{"formula": "La/a-HfSiO₄ stack", "xc": "r2SCAN with HSE06 band edges", "remark": "a learned potential made the glass; doubtful", "barrier height ΦBp [eV]": 5.052}
{"formula": "crystalline Au/a-HfO₂ stack", "xc": "r2SCAN with HSE06 band edges", "remark": "a learned potential made the glass; doubtful", "barrier height ΦBp [eV]": 2.848}